## Co2Nb2TaZr in No. 42
r²SCAN results
energy above hull: 81 meV/atom
cohesive energy: 6.09 eV/atom
states at Fermi level: 0.94 per eV per atom
unenhanced Sommerfeld coefficient: 13.26 mJ/(mol K²)
density: 9.99 g/cm³
formation energy with spin-orbit coupling: -0.099 eV/atom

## niobium pentoxide (Nb2O5) in No. 11
r2SCAN+rVV10 results
vibrational entropy (50 K): 8.4 J/(mol K)
vibrational entropy (100 K): 30.8 J/(mol K)
vibrational entropy (200 K): 84.7 J/(mol K)
vibrational entropy (298 K): 130.9 J/(mol K)
vibrational entropy (600 K): 233.1 J/(mol K)
vibrational entropy (1000 K): 317.1 J/(mol K)
measured: Nb2O5 (α, P2/m): standard entropy = 137.3 J/(mol K) (298 K)

## CrO4Sn in No. 12
r2SCAN+U results
isochoric heat capacity (50 K): 9.6 J/(mol K)
isochoric heat capacity (100 K): 35.4 J/(mol K)
isochoric heat capacity (200 K): 82.2 J/(mol K)
isochoric heat capacity (298 K): 108.6 J/(mol K)
isochoric heat capacity (600 K): 136.8 J/(mol K)
isochoric heat capacity (1000 K): 144.6 J/(mol K)

## amorphous Si64N9H27 (at.%, density 2.388 g/cm³)
r2SCAN+rVV10 results
remark: a learned potential made the glass
vibrational entropy at 300 K: 1.82 k_B per atom
zero-point energy: 110 meV/atom

## GaNiSn in No. 216
r²SCAN results
energy above hull: 44 meV/atom
cohesive energy: 3.82 eV/atom
states at Fermi level: 0.31 per eV per atom
unenhanced Sommerfeld coefficient: 2.22 mJ/(mol K²)
density: 7.95 g/cm³
formation energy with spin-orbit coupling: -0.238 eV/atom

## Ca5LaMg4 in No. 123
r²SCAN results
energy above hull: 51 meV/atom
cohesive energy: 2.16 eV/atom
states at Fermi level: 0.84 per eV per atom
unenhanced Sommerfeld coefficient: 19.7 mJ/(mol K²)
density: 2.17 g/cm³

## InMo in No. 11
PBEsol+DMFT results
electronic heat capacity coefficient γ: 3.494 mJ/(mol K²)

## AlB2-type tantalum diboride (TaB2) in No. 191
r²SCAN results
isochoric heat capacity (50 K): 8.7 J/(mol K)
isochoric heat capacity (100 K): 19.5 J/(mol K)
isochoric heat capacity (200 K): 36.0 J/(mol K)
isochoric heat capacity (298 K): 49.2 J/(mol K)
isochoric heat capacity (600 K): 66.3 J/(mol K)
isochoric heat capacity (1000 K): 71.4 J/(mol K)
measured: heat capacity = 48.12 J/(mol K) (AlB2 type)

## CuMn10N8 in C2/m
r²SCAN results
energy above hull: 80 meV/atom
cohesive energy: 4.40 eV/atom
states at Fermi level: 0.24 per eV per atom
unenhanced Sommerfeld coefficient: 10.6 mJ/(mol K²)
density: 6.12 g/cm³

## InGa2AlO6 in Pna21
a learned potential, harmonic, at constant volume, without any electrons' part, on a structure that the potential relaxed and DFT didn't results
harmonic heat capacity at 298 K by a learned potential: 178 J/(mol K)

## Cu4La2Zn5 in No. 69
r²SCAN results
energy above hull: 26 meV/atom
cohesive energy: 3.08 eV/atom
states at Fermi level: 0.43 per eV per atom
unenhanced Sommerfeld coefficient: 11.1 mJ/(mol K²)
density: 7.38 g/cm³

## NbMoSeTe3 in P3m1, +3% biaxial strain in the (0001) plane, other dimensions held
PBEsol+DMFT results
electronic heat capacity coefficient γ: 11.694 mJ/(mol K²)

## Ag2AlCr2S6 in No. 12
r²SCAN results
energy above hull: 87 meV/atom
cohesive energy: 3.85 eV/atom
states at Fermi level: 0.08 per eV per atom
unenhanced Sommerfeld coefficient: 2.0 mJ/(mol K²)
density: 4.00 g/cm³

## Al2Cu2NiPdZr2 in No. 115
r²SCAN results
energy above hull: 20 meV/atom
cohesive energy: 4.96 eV/atom
states at Fermi level: 0.37 per eV per atom
unenhanced Sommerfeld coefficient: 7.04 mJ/(mol K²)
density: 7.25 g/cm³

## LiPa3Rb4S8 in No. 166
r2SCAN+rVV10 results
energy above hull: 46 meV/atom
cohesive energy: 4.86 eV/atom
states at Fermi level: 0.39 per eV per atom
unenhanced Sommerfeld coefficient: 14.9 mJ/(mol K²)
density: 4.94 g/cm³
formation energy with spin-orbit coupling: -1.718 eV/atom

## WPt2Al in P4/mmm
GGA-PBEsol results
lowest optical phonon at the zone centre (negative if imaginary): 80.79 cm⁻¹
mean linear thermal expansion coefficient at 300 K: 10.02 10⁻⁶/K
mean Grüneisen parameter at 300 K: 2.864
heat capacity at constant pressure at 300 K: 98.40 J/(mol K)
entropy at 298.15 K: 145.56 J/(mol K)